DFT results

[r2SCAN+U] MnTiV2O6 (P1): shear modulus μ = 70.6 GPa, Young's modulus (Y) = 189 GPa, Poisson's ratio = 0.34, density ρ = 4.76 g/cc, B = 198 GPa, universal anisotropy index A^U = 0.36
[r2SCAN+rVV10] CsGdS2 (R-3m): energy above the convex hull = 0.0 meV per atom, atomisation energy per atom = 4.94 eV/atom, density ρ = 5.02 g/cc
[r2SCAN with HSE06 band edges] YCuSe2 (P2/m), v_{Y}, on the 1a site, fractional coordinates 0, 0, 0: (0/-) CTL above the VBM = 0.03 eV, (0/-) CTL below the CBM = 1.58 eV, (-/2-) CTL above the VBM = 0.23 eV, (-/2-) CTL below the CBM = 1.38 eV, (2-/3-) CTL above the VBM = 0.41 eV, (2-/3-) CTL below the CBM = 1.20 eV
[r2SCAN+D3(BJ)] gamma-glycine (C2H5NO2), 1 GPa (remark: doubtful): hole effective mass (harmonic mean over directions) = 5.159 m_e
[r2SCAN with the coupling to phonons] SrRuSi2 (P21/m): Sommerfeld constant from r2SCAN with any spin-orbit coupling correction included = 4.72 mJ/(mol K²)
[r²SCAN] Co2NiAl9 (Immm): average atomic basin volume of cobalt from Bader analysis = 29.2 Å3, average atomic basin volume of nickel from Bader analysis = 31.4 Å3, average atomic basin volume of aluminum from Bader analysis = 9.0 Å3
[r²SCAN] Mg3FeO4 (Pm-3m): V/N = 10 Å3/atom
[r²SCAN] A15 Cr3Ir(111) surface, terminated by a half layer of Ir over 3 Cr: outward shift δz of outer Ir atoms with respect to mid-slab = -0.14 Å
[GGA-PBEsol] Ag6AsPS6 (R3), 0.5 GPa: V/N = 20 Å3/atom
[r²SCAN] Sc3IrO (Pm-3m): CIE L* = 73, color coordinate a* = 2, color parameter b* = -3, C*ab = 4
[HSE06] 2H-ScCuO2, Ir_{Sc}, 1-in-8 replacement: theoretical largest energy gap near the Fermi level = 3.486 eV, theoretical occupied-unoccupied gap = 3.486 eV [measured: undoped ScCuO2 (phase not stated): band gap = 3.5 eV]
[r2SCAN+rVV10 with HSE06 band edges] CrN(100)/cubic SrZrO3(100) stack: valence band offset Ev(CrN) − Ev(SrZrO3) = 2.46 eV, conduction band offset Ec(CrN) − Ec(SrZrO3) = -0.775 eV
[r²SCAN] LaCoIr (C2/m): average atomic basin volume of lanthanum from Bader analysis = 19.1 Å3, average atomic basin volume of cobalt from Bader analysis = 14.0 Å3, average atomic basin volume of iridium from Bader analysis = 21.3 Å3
[revPBE0] SnGeSiO6 (P312): V/N = 10 Å3/atom
[r2SCAN+rVV10] Pt(100)/triclinic HfZrO4(101) [baddeleyite (-101)] interface (remark: this method failed a lab check: work of separation): work of separation W_sep = 1.63 J/m²
[r²SCAN] Nd4O4Se3 (Amm2): phonon free energy Fph(50 K) = 42 meV per atom, phonon free energy Fph(100 K) = 39 meV per atom, phonon free energy Fph(200 K) = 22 meV per atom, phonon free energy Fph(298 K) = -3 meV per atom, phonon free energy Fph(600 K) = -124 meV per atom, phonon free energy Fph(1000 K) = -341 meV per atom
[r²SCAN] Ti2SiSb3 (P-4m2): real permittivity ε′ at 633 nm = 19, ε″(633 nm) = 37
[r2SCAN+rVV10] ZnSiAs2(110)/MgSiAs2(110) stack (remark: this method missed its lab check): valence band offset Ev(ZnSiAs2) − Ev(MgSiAs2) = 0.41 eV, conduction band offset Ec(ZnSiAs2) − Ec(MgSiAs2) = 0.29 eV
[an optimally tuned hybrid (PBE-based)] stannite Cu2CdSiTe4 (I-42m): optimally tuned short-range exact-exchange fraction = 31.3 %, second central moment of the Wannier function used in the tuning procedure = 3.53 Å²
[r²SCAN] EuCOB (Ca4EuO(BO3)3) (Cm): bulk modulus K = 105 GPa
[r²SCAN] YbPdAs (P-62m), 4 GPa (remark: doubtful: the pseudopotential, basis or grid may have caused an error): volumetric change = -3.689 %
[r²SCAN] Ti3Ni2Zn3 (P-62m): bare plasma frequency ωpl = 3.68 eV, rms band velocity at the Fermi level = 3.21 ×10⁵ m/s, product of resistivity and mean free path = 11.9 ×10⁻¹⁶ Ω m², lowest Drude plasma frequency = 2.80 eV, max. plasma freq. = 4.99 eV, ρλ along the most favorable axis = 6.90 ×10⁻¹⁶ Ω m²
[r²SCAN] Sr2Zn3CdO6 (C2): softest optical mode frequency at q = 0 (negative if unstable) = 36.17 cm-1
[r2SCAN+U] NiFeV4O12 (C2): V/N = 13 Å3/atom
[r2SCAN+rVV10] Ba3Y3ScSe8 (R-3m): electric field gradient (EFG) Vzz at barium nuclei = -8.52 ×10²¹ V/m², ηQ(Ba) = 0.23, magnitude of the Ba quadrupole coupling constant = 48.6 MHz, position of the highest-frequency peak in the barium NQR spectrum = 24.5 MHz, electric field gradient (EFG) Vzz at yttrium nuclei = -1.11 ×10²¹ V/m², ηQ(Y) = 0.75
[r2SCAN+rVV10 with HSE06 band edges] KBiS2(10-14)/rhombohedral GeTe(11-20) stack, coincidence cell 2: valence band offset Ev(KBiS2) − Ev(GeTe) = -1.21 eV, conduction band offset Ec(KBiS2) − Ec(GeTe) = -0.219 eV
[r²SCAN] ScMg3Cu8 (P3m1): 450 nm reflectance = 64 %, 550 nm reflectance = 70 %, 633 nm reflectance = 69 %, 650 nm reflectance = 70 %
[r2SCAN+U] Ti15NbO32 (P-4m2): electronic density of states at the Fermi level N(EF) = 0.098 per eV per atom
[r²SCAN] ScHfCo (C2/m): V/N = 19 Å3/atom
[r2SCAN + spin-orbit coupling] TlCuZrS3 (Cmcm), electrons (remark: The undoped crystal's own electrons and holes change the coefficient by 10 μV/K or more up to 10¹⁹ per cm³ at 900 K, and the second set's often at heavier doping and lower temperature too. Those values hang on the gap, and on giving electrons and holes the same relaxation time. r2SCAN usually makes a gap too narrow): thermopower at 900 K for a doping level of 1e+18 cm⁻³ = -278 μV K⁻¹, thermopower at 900 K for a doping level of 1e+19 cm⁻³ = -512 μV K⁻¹, thermopower at 900 K for a doping level of 1e+20 cm⁻³ = -330 μV K⁻¹, thermopower at 900 K for a doping level of 1e+21 cm⁻³ = -141 μV K⁻¹
[Boltzmann equation in r2SCAN+U+rVV10, with La's mass set to 88.9] LaMoO3 (Pnma), temperature: 300, grain: 20, mass of: La, mass: 88.9 (remark: without scattering by spins): b-axis κL at 300 K (r2SCAN+U, phonon BTE, one element's mass altered) = 5.51 W m⁻¹ K⁻¹, κL along c at 300 K (r2SCAN+U BTE, modified mass for one element) = 5.96 W m⁻¹ K⁻¹, average lattice thermal conductivity for a grain size of 20 nm at 300 K (BTE, r2SCAN+U, atomic mass of one element changed) = 2.81 W m⁻¹ K⁻¹
[r²SCAN] BaAgP3O9 (P212121): stiffness coefficient c44 = 23.3 GPa, stiffness coefficient c55 = 15.5 GPa, stiffness coefficient c66 = 23.4 GPa